Simulation summary

Q: What does r²SCAN give for Li6CuB4O10 (space group P-1)?
A: The net magnetic moment is 1.00 μB per formula unit.

Q: What does r²SCAN give for tungsten digermanide (space group Pnma, no. 62)?
A: The net magnetic moment is 0.00 μB per formula unit.

Q: What does HSEsol give for Mg₃₁SiTe₂₄S₈ (space group Cmm2, no. 35)?
A: The net magnetic moment is 0.00 μB per formula unit.

Task: estimate the r²SCAN result for Ba₃Sn₂O₉H₄ (space group C2/m, no. 12).
Answer: net magnetic moment 0.00 μB per formula unit

Q: What does r2SCAN+rVV10 give for MnPtBi (space group F-43m)?
A: The net magnetic moment is 4.3 μB per formula unit.

Task: estimate the r2SCAN+U result for VClF₂ (space group C2/c, no. 15).
Answer: net magnetic moment 0.00 μB per formula unit

Q: What does HSEsol give for Fe₅Hf (space group Cmmm, no. 65) (remark: another spin order may be lower)?
A: The net magnetic moment is 12.39 μB per formula unit.

Q: What does PBEsol+SOC give for MnTiF6 (space group Fm-3m) (remark: other calculations of this phase find no net moment)?
A: The net magnetic moment is 5.00 μB per formula unit.

Q: What does GGA-PBEsol give for AuLaSe₂ (space group P2/c, no. 13)?
A: The net magnetic moment is 0.00 μB per formula unit.

Q: What does GGA-PBEsol give for Hf₂TiWCrN₅ (space group Imm2, no. 44) (remark: another spin order may be lower)?
A: The net magnetic moment is 1.79 μB per formula unit.

Q: What does r2SCAN+rVV10 give for Al₂CdSiAs₄ (space group P-42m, no. 111)?
A: The net magnetic moment is 0.00 μB per formula unit.

Q: What does r²SCAN give for ZnKRbBr₄ (space group Cmcm, no. 63)?
A: The net magnetic moment is 0.00 μB per formula unit.

Task: estimate the r2SCAN+rVV10 result for AlH₆P₃O₁₂ (space group R3c, no. 161).
Answer: net magnetic moment 0.00 μB per formula unit

Q: What does PBE0 give for AuRuF₆ (space group R-3, no. 148) (remark: not the ground state)?
A: The net magnetic moment is 3.00 μB per formula unit.

Q: What does HSE give for SnZrTe₃ (space group R-3, no. 148)?
A: The net magnetic moment is 0.00 μB per formula unit.

Task: estimate the r²SCAN result for Co₄MnGe₆ (space group I-42m, no. 121) (remark: the magnetic order is undecided).
Answer: net magnetic moment 4.97 μB per formula unit

Q: What does r²SCAN give for Mg₂Ca₂Sr (space group P2₁/m, no. 11)?
A: The net magnetic moment is 0.08 μB per formula unit.

Task: estimate the r2SCAN+rVV10 result for CaCd2ZnSe4 (space group I-4).
Answer: net magnetic moment 0.00 μB per formula unit

Q: What does r2SCANh give for BeCuLiS₂ (space group P3m1, no. 156)?
A: The net magnetic moment is 0.00 μB per formula unit.

Task: estimate the r2SCAN+rVV10 result for ZrPaI₆ (space group P-31m, no. 162).
Answer: net magnetic moment 0.00 μB per formula unit

Task: estimate the DFT-LDA result for IrFe₃N (space group Pm-3m, no. 221).
Answer: net magnetic moment 7.63 μB per formula unit

Task: estimate the r2SCAN+rVV10 result for Bi₃Ca₄Cs (space group P4/mmm, no. 123).
Answer: net magnetic moment 0.00 μB per formula unit

Q: What does r2SCAN+rVV10 give for Cd₂SrSb₂ (space group P-3m1, no. 164)?
A: The net magnetic moment is 0.00 μB per formula unit.

Q: What does r²SCAN give for SnZn₂Sr₂Si (space group Pmmn, no. 59)?
A: The net magnetic moment is 0.00 μB per formula unit.